First-principles data

## In2Si2O7 [#14]
GGA-PBEsol results
conventional cell volume (Z = 2): 262.0 Å³
volume per atom: 11.91 Å³

## Ag2ScRuO5 [P1]
r²SCAN results
conventional cell volume (54 atoms): 737.1 Å³

## CoFe2Se4 [C2/m]
r²SCAN results
conventional cell volume (14 atoms): 274.5 Å³
volume per atom: 19.61 Å³

## ZnSe [#194]
r²SCAN results
conventional cell volume: 75.91 Å³
number of atoms in the cell: 4

## Ga2GeO5 [#2]
r²SCAN results
conventional cell volume: 337.6 Å³
number of formula units Z: 4

## Mo3Ag [P2/m]
RPBE results
conventional cell volume (Z = 2): 131.9 Å³
volume per atom: 16.48 Å³

## MnCaAs [#129]
rVV10 results
conventional cell volume: 115.8 Å³
number of atoms in the cell: 6

## Ga4SbAs3 [#156]
r²SCAN+rVV10 results
conventional cell volume: 191.6 Å³
number of formula units Z: 1

## GdPb15PS15 [#107]
r²SCAN+rVV10 results
conventional cell volume (64 atoms): 1674 Å³

## ZnTiZr [#107]
N12 results
conventional cell volume (6 atoms): 107.4 Å³
volume per atom: 17.90 Å³

## ZrLi2F6 [#162]
PBE0 results
conventional cell volume: 100.4 Å³
number of formula units Z: 1

## alpha-WB
GGA-PBEsol results
conventional cell volume: 164.2 Å³
number of atoms in the cell: 16

## CuCN [#183]
rVV10 results
conventional cell volume (Z = 1): 46.81 Å³

## CoMo2Nb2Ti [#139]
GGA-PBEsol results
conventional cell volume (Z = 4): 364.7 Å³

## BiLa5S4 [#12]
r²SCAN+rVV10 results
conventional cell volume: 546.4 Å³
number of formula units Z: 2
volume per atom: 27.32 Å³

## SnAg2MgSSe3 [#8]
r²SCAN results
conventional cell volume (16 atoms): 423.4 Å³

## EuCO3F [#5]
r²SCAN results
conventional cell volume (Z = 12): 830.9 Å³

## Mg2HfSnN4 [P2/m]
r²SCAN results
conventional cell volume: 89.92 Å³
number of atoms in the cell: 8

## Nb5Si3 [#140]
revTPSS results
conventional cell volume (Z = 4): 509.1 Å³

## AgCu2Al [R-3m]
PET-MAD-S 1.6 (machine-learned potential) results
conventional cell volume (hexagonal axes): 325.2 Å³
number of formula units Z: 6

## NbTi2Hf2N5 [#160]
LDA results
conventional cell volume (hexagonal axes, Z = 3): 306.6 Å³

## BiHf2 [#139]
PET-OMat-S (machine-learned potential) results
conventional cell volume: 288.0 Å³
number of atoms in the cell: 12

## Rb8O5 [#12]
r²SCAN+rVV10 results
conventional cell volume (Z = 2): 726.2 Å³
volume per atom: 27.93 Å³

## Mn3Li3K2O8 [#5]
r²SCAN+U results
conventional cell volume: 468.2 Å³
number of atoms in the cell: 32
volume per atom: 14.63 Å³

## Mn4CaEuP4 [#10]
GGA-PBE results
conventional cell volume: 170.0 Å³
number of atoms in the cell: 10

## Cu2HgCdMg4Se8 [#6]
r²SCAN results
conventional cell volume: 405.5 Å³
number of formula units Z: 1

## RbTaF6 [Fm-3m]
r²SCAN results
conventional cell volume: 840.8 Å³
number of atoms in the cell: 32
volume per atom: 26.27 Å³

## Fr4SbAs5 [Cm]
HSE06 results
conventional cell volume (20 atoms): 893.6 Å³
volume per atom: 44.68 Å³

## Bi3Sn2Sc [#160]
r²SCAN+rVV10 results
conventional cell volume (hexagonal axes, Z = 3): 592.7 Å³
volume per atom: 32.93 Å³

## GaGdO2 [#4]
r²SCAN results
conventional cell volume (Z = 18): 1089 Å³

## BeCu3Te4 [P-43m]
AM05 results
conventional cell volume (Z = 1): 190.7 Å³

## CoPdB2 [#11]
PET-OMat-S (machine-learned potential) results
conventional cell volume: 73.83 Å³
number of formula units Z: 2
volume per atom: 9.229 Å³